Computed values

Within r2SCAN+U shifted to the HSE06 gap, Sr2Fe(PO4)3 (space group C2/c) is found to have a computed absorption edge offset above Eg of 0.02 eV, an E_onset (direct absorption, α = 10/μm) of 2.06 eV and a photovoltaic efficiency limit of a 0.5 μm film from direct optical transitions of 22.6 %.

CsPbMgCl6 (space group P312) was studied in r2SCAN+rVV10 shifted to the HSE06 gap, where its computed absorption edge offset above Eg equals 0.16 eV, its E_onset (direct absorption, α = 10/μm) equals 2.21 eV, its absorption coefficient at 589 nm from direct transitions equals 2.4 per μm and its photovoltaic efficiency limit of a 0.5 μm film from direct optical transitions equals 6.6 %.

Within r2SCAN+rVV10 shifted to the HSE06 gap, CsFeZrSe3 (space group P21/m) is found to have a computed absorption edge offset above Eg of 0.01 eV, an E_onset (direct absorption, α = 10/μm) of 2.04 eV, an absorption coefficient at 589 nm from direct transitions of 13 per μm and a photovoltaic efficiency limit of a 0.5 μm film from direct optical transitions of 28.3 %.

RbLiRuO4 (space group P63) was studied in r2SCAN shifted to the HSE06 gap, where its computed absorption edge offset above Eg equals 0.01 eV, its E_onset (direct absorption, α = 10/μm) equals 2.81 eV, its absorption coefficient at 589 nm from direct transitions equals 0.00 per μm and its photovoltaic efficiency limit of a 0.5 μm film from direct optical transitions equals 6.0 %.